DFT results

ZnInPS (space group R3m); DFT-r2SCAN; lattice thermal conductivity in its best direction at 300 K by the Boltzmann equation in r2SCAN: 15.18 W/(m K)
Cu2Ga2TeSe3 (space group C2); r2SCAN+rVV10; lattice thermal conductivity in its best direction at 300 K by the Boltzmann equation in r2SCAN: 8.19 W/(m K)
β-Zr2N2S; DFT-r2SCAN; lattice thermal conductivity in its best direction at 300 K by the Boltzmann equation in r2SCAN: 22.34 W/(m K)
AgTa3O8 (space group Ibam); DFT-r2SCAN; lattice thermal conductivity in its best direction at 300 K by the Boltzmann equation in r2SCAN: 3.67 W/(m K)